DFT results

Within DFT-r2SCAN, AgS2O6F2(0 1 0) surface (space group P2_1/c, no. 14) (outermost layer a half-occupied layer of F, subsurface O, a half-occupied layer of O, S, S, O, O, 2 O (out of 3 O), a half-occupied layer of F and 2 Ag) is found to have a theoretical Eg(surface) of 0.17 eV.
The (010) surface of FeNbO4 (space group C2/m) (ending in FeNbO4 over FeNbO4) was studied in r2SCAN+U, where its theoretical Eg(surface) equals 2.50 eV.
Within r2SCAN+rVV10, monoclinic SiAs(2 0 -1) surface (outermost layer As, subsurface 2 As) is found to have a theoretical Eg(surface) of 1.16 eV.
Within r2SCAN+U, Sr2MnWO6(0 1 0) surface (space group P2_1/c, no. 14) (outermost layer O, subsurface O) is found to have a theoretical Eg(surface) of 1.84 eV.